Calculated properties

According to r2SCAN+rVV10, monoclinic O3PdSe in #11 has a bulk modulus B0 of 30 GPa. According to r²SCAN, rhombohedral AgNi2Si4 in #166 has a bulk modulus B0 of 138 GPa. At the r2SCAN+rVV10 level, tetragonal Ga4Sb2SnTe in #121 shows a bulk modulus B0 of 51 GPa. At the GGA-PBEsol level, hexagonal Cu2LaNi3 in #191 shows a bulk modulus B0 of 142 GPa.